GW (G₀W₀@r2SCAN) run on ordered Sn0.25Ge0.75O2 (space group Immm, orthorhombic) finished: theoretical direct gap E_g^dir = 3.87 eV, VBM quasiparticle weight Z = 0.78, quasiparticle weight at the conduction band minimum = 0.84, theoretical band gap including spin-orbit coupling = 3.88 eV, theoretical minimum direct band gap with spin-orbit coupling = 3.88 eV
DFT-HSE06 run on InLaTe2 (space group R-3m, rhombohedral) finished: theoretical direct gap E_g^dir = 1.56 eV, theoretical band gap including spin-orbit coupling = 0.52 eV, theoretical minimum direct band gap with spin-orbit coupling = 1.46 eV